DFT results

S1 Se2 Sr3 (space group P-3m1) by r²SCAN → unit-cell volume 178.9 Å³, number of atoms in the cell 6
Ag6 Ge1 Mn1 S8 (space group F-43m) by r²SCAN → unit-cell volume 1410 Å³, number of formula units Z 4
Ta2NbMn3Co3Ga3 (space group Imm2) by GGA-PBEsol → unit-cell volume 303.7 Å³, number of formula units Z 2, volume per atom 12.65 Å³
S6 Sc2 Sr1 Ti1 (space group C2/m) by r²SCAN+rVV10 → unit-cell volume 476.2 Å³, number of formula units Z 2